Simulation summary

| Crystal | Symmetry | Method | Result |
|---|---|---|---|
| Cs$_2$AgBiSb$_2$ | P$\bar{4}$m2 | PBEsol | unit-cell volume (6 atoms) 227.8 Å³ |
| CaSi$_2$ (calcium disilicide) | P4$_3$32 | PET-OMAD-S (machine-learned potential) | unit-cell volume 252.8 Å³; number of formula units Z 4 |
| CsPbI3 | Cmcm | PET-OMat-S (machine-learned potential) | unit-cell volume 977.5 Å³; number of formula units Z 4; volume per atom 48.87 Å³ |
| TiIrAg$_2$ | P4/mmm | r2SCAN | unit-cell volume (4 atoms) 63.65 Å³ |
| Li$_8$SnSi | C2/m | r2SCAN | unit-cell volume (20 atoms) 333.8 Å³ |
| InRu | Pm$\bar{3}$m | PBE | unit-cell volume 34.23 Å³; number of formula units Z 1 |
| MgAl | P2/m | PBEsol | unit-cell volume (6 atoms) 115.6 Å³; volume per atom 19.27 Å³ |
| Na2TaNbO6 | R3 | PBEsol | unit-cell volume (hexagonal axes) 356.7 Å³; number of formula units Z 3; volume per atom 11.89 Å³ |
| BaAl2Te4 | P4/nbm | r²SCAN+rVV10 | unit-cell volume (Z = 2) 492.2 Å³ |
| CdI2-type hafnium diselenide | - | PBE+D3(BJ) | unit-cell volume (3 atoms) 72.90 Å³; volume per atom 24.30 Å³ |
| Ti2SnSe6 | C2/m | r²SCAN+rVV10 | unit-cell volume (18 atoms) 438.3 Å³; volume per atom 24.35 Å³ |
| NbV5N3 | Cm | PET-OMat-S (machine-learned potential) | unit-cell volume (Z = 2) 200.6 Å³; volume per atom 11.14 Å³ |
| InAl$_3$As$_4$ | P3m1 | HSE06 | unit-cell volume 193.9 Å³; number of formula units Z 1; volume per atom 24.24 Å³ |
| AgHfNbC | P2/m | r2SCAN | unit-cell volume 127.3 Å³; number of atoms in the cell 8 |
| Na$_3$CaB$_6$C$_6$ | P312 | r2SCAN | unit-cell volume 167.7 Å³; number of atoms in the cell 16 |
| Ca$_3$Ga$_2$As$_4$ | C2/c | rev-vdW-DF2 | unit-cell volume 886.4 Å³; number of formula units Z 4; volume per atom 24.62 Å³ |